crystal	symmetry	method	spin moment of Sc [μB]	spin moment of Co [μB]
ScCo2	Fd-3m	DFT-PBE	0.24	1.12